Bi2 La4 Sb1 Te1 [P2/m, no. 10] / r²SCAN+rVV10 / Te 5s partial density of states at the Fermi level per eV per Te atom: 0.002 / Te 5p partial density of states at the Fermi level per eV per Te atom: 0.044
Li1 Nd1 Sn1 [P63mc, no. 186] / r2SCAN / Nd 5d partial density of states at the Fermi level per eV per Nd atom: 0.38 / Sn 5s partial density of states at the Fermi level per eV per Sn atom: 0.001 / Sn 5p partial density of states at the Fermi level per eV per Sn atom: 0.083
TiCuSi [P-62m] / r2SCAN / Ti 3d partial density of states at the Fermi level per eV per Ti atom: 0.59 / Cu 3d partial density of states at the Fermi level per eV per Cu atom: 0.048 / Si 3p partial density of states at the Fermi level per eV per Si atom: 0.058
Ag6 Au5 Pd1 [Immm, no. 71] / r2SCAN / Pd 4d partial density of states at the Fermi level per eV per Pd atom: 0.21 / Ag 4d partial density of states at the Fermi level per eV per Ag atom: 0.041 / Au 5d partial density of states at the Fermi level per eV per Au atom: 0.053
Se4 Sn3 [R-3m, no. 166] / r²SCAN+rVV10 / Sn 5s partial density of states at the Fermi level per eV per Sn atom: 0.23 / Sn 5p partial density of states at the Fermi level per eV per Sn atom: 0.099 / Se 4p partial density of states at the Fermi level per eV per Se atom: 0.35
Ni2PdPt6 [C2/m] / r2SCAN / Ni 3d partial density of states at the Fermi level per eV per Ni atom: 0.31 / Pd 4d partial density of states at the Fermi level per eV per Pd atom: 0.93 / Pt 5d partial density of states at the Fermi level per eV per Pt atom: 0.79
Sn3 Zr2 [C2/m, no. 12] / r2SCAN / Zr 4d partial density of states at the Fermi level per eV per Zr atom: 0.62 / Sn 5s partial density of states at the Fermi level per eV per Sn atom: 0.033 / Sn 5p partial density of states at the Fermi level per eV per Sn atom: 0.15
Cu5 Ga1 Ni2 [Pbam, no. 55] / r2SCAN / Ni 3d partial density of states at the Fermi level per eV per Ni atom: 0.40 / Cu 3d partial density of states at the Fermi level per eV per Cu atom: 0.075 / Ga 4s partial density of states at the Fermi level per eV per Ga atom: 0.055 / Ga 4p partial density of states at the Fermi level per eV per Ga atom: 0.32